Computed values

At the r2SCAN+rVV10 level, Y4N2Te3 (Pnna) shows a ΔEf of -1.8 eV atom⁻¹.

According to r²SCAN, tetragonal V₄CrSi₃ (I4/mcm) has a ΔEf of -0.6 eV atom⁻¹.

At the GGA-PBEsol level, monoclinic Ca₂La₂O₂S₃ (C2/m) (remark: doubtful: it relaxed to a cell whose proportions differ from the given one's by over 8%) shows a ΔEf of -2.6 eV atom⁻¹.

According to r²SCAN, monoclinic Ti₄Si₃Ge (C2/m) has a ΔEf of -0.5 eV atom⁻¹.

At the GGA-PBEsol level, cubic MgLaYAl (F4̄3m) shows a ΔEf of -0.3 eV atom⁻¹.

At the GGA-PBEsol level, MoWCr2Ni2 (Imm2) (1 + 1 superlattice) shows a ΔEf of 0.0 eV atom⁻¹.

At the LDA+SOC level, tetragonal TiVMoGa₄ (I4̄m2) shows a ΔEf of -0.3 eV atom⁻¹.

At the r2SCAN+rVV10 level, monoclinic Be(BH₄)₂ (C2/c) shows a ΔEf of -0.1 eV atom⁻¹.

According to PET-OMat-S (machine-learned potential), hexagonal Nb₂PtAl₃ (P6₃/mmc) has a ΔEf of -0.7 eV atom⁻¹.

At the r²SCAN level, cubic MgScRhPt (F4̄3m) shows a ΔEf of -1.0 eV atom⁻¹.

At the GGA-PBEsol level, ZnSeO3 (Pbca) shows a ΔEf of -1.1 eV atom⁻¹. Experimentally, ZnSeO3 (β) has a formation enthalpy of -652.7 kJ/mol (298 K, approximate, derived from dissolution enthalpy, acid solution calorimetry).

At the r²SCAN level, RbMnOSe (Pmmn) shows a ΔEf of -1.4 eV atom⁻¹.

At the r2SCAN+SOC level, hexagonal TaSiSe₂ (P6₃/mmc) shows a ΔEf of -0.3 eV atom⁻¹.

At the revTPSS level, tetragonal LiAlSiO₄ (I4̄) shows a ΔEf of -2.8 eV atom⁻¹. Experimentally, LiAlSiO4 (eucryptite) has a formation enthalpy of -2115 kJ/mol (298 K).

According to r²SCAN, tetragonal CaPdGa₆ (P4/mmm) has a ΔEf of -0.5 eV atom⁻¹.

According to AM05, LiCuInAlTe4 (I-4) (remark: doubtful: it includes the strain energy of another functional's geometry) has a ΔEf of -0.4 eV atom⁻¹.